{"compound": "HfIr2Zn", "space_group": "P4/mmm", "method": "DFT (r2SCAN)", "energy above hull [meV/atom]": 17, "cohesive energy [eV/atom]": 6.31, "states at Fermi level [per eV per atom]": 0.20, "unenhanced Sommerfeld coefficient [mJ/(mol K²)]": 1.84, "density [g/cm³]": 17.04, "formation energy with spin-orbit coupling [eV/atom]": -0.774}
{"compound": "HfZrCN", "space_group": "P4/mmm", "method": "DFT (PBEsol)", "entropy at 298.15 K [J/(mol K)]": 75.72}
{"compound": "RhV", "space_group": "Cmmm", "method": "DFT (r2SCAN)", "lowest optical phonon at the zone centre (negative if imaginary) [cm⁻¹]": 142.3, "mean linear thermal expansion coefficient at 300 K [10⁻⁶/K]": 7.753, "mean Grüneisen parameter at 300 K": 1.998, "heat capacity at constant pressure at 300 K [J/(mol K)]": 47.70, "entropy at 298.15 K [J/(mol K)]": 58.34}
{"compound": "Al5InSb6", "space_group": "R3", "method": "DFT (PBEsol)", "lowest optical phonon at the zone centre (negative if imaginary) [cm⁻¹]": 40.30, "mean linear thermal expansion coefficient at 300 K [10⁻⁶/K]": 3.488, "mean Grüneisen parameter at 300 K": 0.425, "heat capacity at constant pressure at 300 K [J/(mol K)]": 276.7, "entropy at 298.15 K [J/(mol K)]": 423.1}
{"compound": "Co2GdB2C", "space_group": "I4/mmm", "method": "PBEsol+DMFT", "electronic heat capacity coefficient γ [mJ/(mol K²)]": 13.950}
{"compound": "MoNbTa4", "space_group": "Amm2", "method": "PBEsol+DMFT", "electronic heat capacity coefficient γ [mJ/(mol K²)]": 16.782}
{"compound": "Mo2V5", "space_group": "C2/m", "method": "DFT (r2SCAN)", "energy above hull [meV/atom]": 4, "cohesive energy [eV/atom]": 5.03, "states at Fermi level [per eV per atom]": 1.14, "unenhanced Sommerfeld coefficient [mJ/(mol K²)]": 18.90, "density [g/cm³]": 7.63}
{"compound": "Cr4GaAlC2", "space_group": "P-6m2", "method": "DFT (r2SCAN)", "energy above hull [meV/atom]": 1, "cohesive energy [eV/atom]": 4.56, "states at Fermi level [per eV per atom]": 0.46, "unenhanced Sommerfeld coefficient [mJ/(mol K²)]": 8.72, "density [g/cm³]": 6.04}
{"compound": "yttrium disilicide (YSi2)", "space_group": "C2/m", "method": "DFT (r2SCAN)", "isochoric heat capacity (50 K) [J/(mol K)]": 11.7, "isochoric heat capacity (100 K) [J/(mol K)]": 34.5, "isochoric heat capacity (200 K) [J/(mol K)]": 57.9, "isochoric heat capacity (298 K) [J/(mol K)]": 66.0, "isochoric heat capacity (600 K) [J/(mol K)]": 72.3, "isochoric heat capacity (1000 K) [J/(mol K)]": 73.8}
{"compound": "MnLiN", "space_group": "Pmn21", "system": "lattice parameters set to LiFeN values", "method": "PBEsol+DMFT", "electronic heat capacity coefficient γ [mJ/(mol K²)]": 19.155}
{"compound": "alpha-zinc metaphosphate (ZnP2O6)", "method": "DFT (r2SCAN)", "vibrational entropy (50 K) [J/(mol K)]": 8.1, "vibrational entropy (100 K) [J/(mol K)]": 33.3, "vibrational entropy (200 K) [J/(mol K)]": 90.0, "vibrational entropy (298 K) [J/(mol K)]": 140.4, "vibrational entropy (600 K) [J/(mol K)]": 257.4, "vibrational entropy (1000 K) [J/(mol K)]": 360.9}
{"compound": "AgPd5P2", "space_group": "Immm", "method": "DFT (r2SCAN)", "energy above hull [meV/atom]": 46, "cohesive energy [eV/atom]": 4.17, "states at Fermi level [per eV per atom]": 0.39, "unenhanced Sommerfeld coefficient [mJ/(mol K²)]": 7.36, "density [g/cm³]": 9.29}
{"compound": "silver titanate (Ag2TiO3)", "space_group": "C2/c", "method": "PBEsol, harmonic, at constant volume", "harmonic heat capacity at 298 K by PBEsol [J/(mol K)]": 124.2}
{"compound": "PdF4", "space_group": "Fdd2", "method": "DFT (r2SCAN)", "isochoric heat capacity (50 K) [J/(mol K)]": 19.0, "isochoric heat capacity (100 K) [J/(mol K)]": 46.5, "isochoric heat capacity (200 K) [J/(mol K)]": 81.5, "isochoric heat capacity (298 K) [J/(mol K)]": 99.0, "isochoric heat capacity (600 K) [J/(mol K)]": 117.0, "isochoric heat capacity (1000 K) [J/(mol K)]": 122.0}
{"compound": "CoNiCuS4", "space_group": "Imma", "method": "DFT (r2SCAN)", "energy above hull [meV/atom]": 0.0, "cohesive energy [eV/atom]": 4.07, "states at Fermi level [per eV per atom]": 0.31, "unenhanced Sommerfeld coefficient [mJ/(mol K²)]": 5.11, "density [g/cm³]": 4.83}
{"compound": "Al3AuHf4", "space_group": "Pmm2", "method": "DFT (r2SCAN)", "energy above hull [meV/atom]": 45, "cohesive energy [eV/atom]": 5.42, "states at Fermi level [per eV per atom]": 0.67, "unenhanced Sommerfeld coefficient [mJ/(mol K²)]": 12.72, "density [g/cm³]": 10.82, "formation energy with spin-orbit coupling [eV/atom]": -0.476}
{"compound": "Mg2Ni4Ga3", "space_group": "Cmce", "method": "DFT (r2SCAN)", "energy above hull [meV/atom]": 63, "cohesive energy [eV/atom]": 3.70, "states at Fermi level [per eV per atom]": 0.45, "unenhanced Sommerfeld coefficient [mJ/(mol K²)]": 9.63, "density [g/cm³]": 6.56}
{"compound": "Rh2LaO6", "space_group": "P-31m", "system": "-2.4% (10-10) biaxial strain", "method": "PBEsol+DMFT", "electronic heat capacity coefficient γ [mJ/(mol K²)]": 48.735}
{"compound": "NiLa2Si3", "space_group": "Fmmm", "method": "DFT (r2SCAN)", "energy above hull [meV/atom]": 6, "cohesive energy [eV/atom]": 5.29, "states at Fermi level [per eV per atom]": 0.66, "unenhanced Sommerfeld coefficient [mJ/(mol K²)]": 9.30, "density [g/cm³]": 5.51}
{"compound": "a-Al18.5Ti12.5Ta4.6O64.3", "method": "r2SCAN+rVV10", "remark": "a learned potential made the glass", "vibrational entropy at 300 K [k_B per atom]": 1.85, "zero-point energy [meV/atom]": 82.6}
{"compound": "IrNi5", "space_group": "Cmmm", "method": "PBEsol+DMFT", "electronic heat capacity coefficient γ [mJ/(mol K²)]": 42.426}
{"compound": "GaY3O6", "space_group": "Cmc21", "method": "DFT (r2SCAN)", "isochoric heat capacity (50 K) [J/(mol K)]": 24, "isochoric heat capacity (100 K) [J/(mol K)]": 78, "isochoric heat capacity (200 K) [J/(mol K)]": 157, "isochoric heat capacity (298 K) [J/(mol K)]": 196, "isochoric heat capacity (600 K) [J/(mol K)]": 234, "isochoric heat capacity (1000 K) [J/(mol K)]": 243}
{"compound": "Sn3RhBa3", "space_group": "C2/m", "method": "DFT (r2SCAN)", "energy above hull [meV/atom]": 64, "cohesive energy [eV/atom]": 3.76, "states at Fermi level [per eV per atom]": 0.42, "unenhanced Sommerfeld coefficient [mJ/(mol K²)]": 7.00, "density [g/cm³]": 6.04, "formation energy with spin-orbit coupling [eV/atom]": -0.710}
{"compound": "PbTi4SiN2", "space_group": "P-6m2", "method": "PBEsol+DMFT", "electronic heat capacity coefficient γ [mJ/(mol K²)]": 17.280}